Computed values

| Formula | Symmetry | Theory | Result |
|---|---|---|---|
| AgCuLa$_2$Si$_2$ | P-6m2, no. 187 | PET-OMat-S (machine-learned potential) | unit cell volume (6 atoms) 135.8 Å³ |
| Br$_4$FeHg | P-42c, no. 112 | r2SCAN+U+rVV10 | unit cell volume 378.2 Å³; number of formula units Z 2 |
| Mg$_3$O$_4$Zn | I4/mmm, no. 139 | vdW-DF | unit cell volume 162.0 Å³; number of formula units Z 2 |
| RuSeTe | P2$_1$3, no. 198 | PBE | unit cell volume 242.4 Å³; number of formula units Z 4 |
| Ir$_3$MoTi$_4$ | I4/mmm, no. 139 | r2SCAN | unit cell volume 238.9 Å³; number of atoms in the cell 16 |
| Na2CrCl4 | C2/m | r2SCAN+rVV10 | unit cell volume (Z = 2) 329.0 Å³; volume per atom 23.50 Å³ |
| HfNi$_4$Zr | F-43m, no. 216 | r2SCAN | unit cell volume (24 atoms) 326.9 Å³ |
| Ca2Pb4Te3Se3 | Pmmm | LAK | unit cell volume (12 atoms) 398.7 Å³ |
| Hf2OS | P63/mmc | r2SCAN | unit cell volume (8 atoms) 113.6 Å³ |
| delafossite CuEuO$_2$ | - | r2SCAN | unit cell volume (hexagonal axes, 12 atoms) 196.4 Å³ |
| AlGa$_7$P$_7$Sb | Cm, no. 8 | PBE | unit cell volume (32 atoms) 700.1 Å³; volume per atom 21.88 Å³ |
| Y2SbAs | Fd-3m | r2SCAN+rVV10 | unit cell volume 1722 Å³; number of formula units Z 16 |
| PbZrS3 | Pm-3m | HSE06 | unit cell volume (Z = 1) 122.6 Å³ |
| AsBaHZn | P-3m1, no. 164 | HSE06+D3 | unit cell volume 158.6 Å³; number of atoms in the cell 8 |
| LaSi | Cmcm | r2SCAN | unit cell volume (Z = 4) 207.4 Å³; volume per atom 25.93 Å³ |
| Cs2HoTmSe4 | P2/m | r2SCAN+rVV10 | unit cell volume (Z = 1) 249.5 Å³ |